Simulation summary

Task: estimate the DFT (r2SCAN) result for Na3AgU2S6 [C2/m, no. 12].
Answer: EFG Vzz (Ag) 2.38 ×10²¹ V/m² and ηQ(Ag) 0.05

Q: What does r2SCAN+rVV10 give for Pb27Ti2RuO33 [P1, no. 1] (remark: the magnetic order is undecided)?
A: The site magnetic moment (max.) is 0.96 Bohr magnetons, the saturation magnetization is 0.02 T and the energy by which FM order is favored over the best competing order is -1 meV per magnetic atom.

Q: What does r2SCAN+rVV10 give for KAgNpBr6 [P-31c, no. 163]?
A: The energy above the ground-state hull is 26 meV/atom, the cohesive energy (E_coh) is 3.44 eV/atom, the theoretical density is 4.60 g/cc and the SOC-corrected formation energy is -1.442 eV/atom.

Q: What does r2SCAN+rVV10 give for SnSiS3 [P21/c, no. 14] (remark: without LO-TO splitting)?
A: The ω_max(Γ) is 587 cm⁻¹.

Q: What does DFT (r2SCAN) give for Hf3Mn2Si4 [C2/m, no. 12]?
A: The elastic stiffness constant C44 is 97.9 GPa, the elastic stiffness constant C55 is 77.9 GPa, the elastic stiffness constant C66 is 122 GPa, the elastic stiffness constant C15 is 1.8 GPa, the elastic stiffness constant C25 is 14.3 GPa and the elastic stiffness constant C35 is -16.4 GPa.

Q: What does DFT (r2SCAN) give for ZnSiAsP [I212121, no. 24]?
A: The maximum longitudinal piezoelectric coefficient e33* is 0.08 C/m2, the highest longitudinal piezoelectric charge constant d is 0.6 pC/N, the largest shear component of the piezoelectric strain tensor is 1.8 pC/N, the magnitude of dh is 0.0 pC/N, the largest longitudinal piezoelectric voltage constant is 5.4 mV m/N and the maximum piezoelectric coupling k² for the thickness mode is 0.0 %.

Q: What does r2SCAN+rVV10 with HSE06 band edges give for Cd on Se's site in Cd4BeSe5 [I-4] (site 8g at 0.09 0.82 0.78, in the growth that favours it most)?
A: The defect formation energy with EF halfway between the VBM and CBM is 1.59 eV.

Task: estimate the r2SCAN+rVV10 result for Pm-3m Pd3Sn(110)/Fm-3m CrN(100).
Answer: minimum atom–atom distance between film and substrate 2.12 angstrom and interface dipole potential 0.61 eV

Task: estimate the PET-OMAD-S (machine-learned potential) result for the neutral molybdenum vacancy (V_Mo) in TiMoAlC [P63mc, no. 186] (32 atoms per supercell, pure elements as reference).
Answer: defect formation enthalpy ΔHf 3.7 eV

Task: estimate the DFT (r2SCAN) result for BaAlGe (10-11) [P-6m2, no. 187].
Answer: surface energy 0.6 J/m2

Task: estimate the DFT (r2SCAN) result for UIr3 [Pm-3m, no. 221].
Answer: CIELAB lightness L* 79, CIELAB a* (+ red, − green) -6, CIE b* 3 and chroma (C*ab) 6

Q: What does DFT (r2SCAN) give for Hf2ZrC2 [R-3m, no. 166]?
A: The resistivity × MFP, worst axis is 22.6 ×10⁻¹⁶ Ω m².

Q: What does hybrid DFT (HSE06) give for Na2MgBr2Cl2 [Pbam, no. 55]?
A: The computed band gap Eg is 5.4 eV.

Task: estimate the DFT (r2SCAN) result for Sr [R-3m, no. 166].
Answer: resistivity × MFP, worst axis 47.8 ×10⁻¹⁶ Ω m² and spin polarization of the current 34 %

Q: What does hybrid DFT (HSE06) give for LiSnP [P63mc, no. 186]?
A: The computed band gap Eg is 0.5 eV.

Q: What does PET-OMat-S (machine-learned potential) give for TaMoVCrC2 [P4mm, no. 99] (uniaxial strain ε = +1% along [110]) (remark: without LO-TO splitting)?
A: The ω_max(Γ) is 657 cm⁻¹.